* Ta2MoWO11 [No. 160]: MACE-MPA-0+D3(BJ) (machine-learned potential) unit cell volume (hexagonal axes, Z = 3) 748.0 Å³
* LaThSb2Te2 [No. 129]: r²SCAN+rVV10 unit cell volume (Z = 2) 366.0 Å³
* YC [No. 141]: DFT-r2SCAN unit cell volume 317.8 Å³, number of atoms in the cell 16
* C30H18 [No. 15]: rVV10 unit cell volume 1925 Å³, number of formula units Z 4
* C4H12Br4FeAs [No. 216]: PET-OMat-S+D3(BJ) (machine-learned potential) unit cell volume 1296 Å³, number of atoms in the cell 88
* MnVO4 [No. 65]: MACE-MPA-0 (machine-learned potential) unit cell volume (12 atoms) 130.0 Å³
* L10 PdPt: PET-OMat-S (machine-learned potential) unit cell volume 30.77 Å³, number of atoms in the cell 2, volume per atom 15.39 Å³
* TiV2CN2 [I4mm]: TM unit cell volume (Z = 2) 108.9 Å³
* Tl2CuI2F2 [No. 2]: r²SCAN+rVV10 unit cell volume (7 atoms) 179.5 Å³, volume per atom 25.65 Å³
* ordered Cd0.8Mg0.2S0.2Te0.8 [No. 160]: r²SCAN+SOC unit cell volume (hexagonal axes) 985.5 Å³, number of atoms in the cell 30
* NaLiPb2S3 [No. 8]: GAM unit cell volume (14 atoms) 391.4 Å³
* AlNb2Mo [No. 71]: r²SCAN-L unit cell volume 135.3 Å³, number of atoms in the cell 8
* LiCuZnTe2 [R3m]: DFT-HSE06 unit cell volume (hexagonal axes) 373.4 Å³, number of formula units Z 3
* CoP2 [No. 14]: DFT (LDA) unit cell volume (12 atoms) 148.8 Å³
* Er4Os7Ge6 [No. 229]: DFT-r2SCAN unit cell volume (Z = 2) 568.8 Å³
* Mg2SiO4 [No. 36]: DFT-HSE06 unit cell volume (Z = 4) 242.2 Å³
* Bi4Sb2Te9 [No. 12]: PBE+D3(BJ) unit cell volume (30 atoms) 989.3 Å³
* CdAlBiTe [No. 160]: r²SCAN+rVV10 unit cell volume (hexagonal axes, Z = 3) 396.6 Å³
* SrCaSn2 [No. 26]: DFT-r2SCAN unit cell volume 261.7 Å³, number of formula units Z 2
* ilmenite-type CoTiO3: MACE-MPA-0 (machine-learned potential) unit cell volume (hexagonal axes) 319.6 Å³, number of atoms in the cell 30
* LiInTe2 [No. 164]: DFT-PBEsol unit cell volume 104.7 Å³, number of atoms in the cell 4
* ordered PbZnS1.5Se0.5 [No. 156]: PET-OMat-S (machine-learned potential) unit cell volume (8 atoms) 223.4 Å³
* CsMgGaTe3 [No. 63]: optB86b-vdW unit cell volume 831.4 Å³, number of formula units Z 4
* KAg3O2 [No. 227]: DFT-r2SCAN unit cell volume (96 atoms) 1611 Å³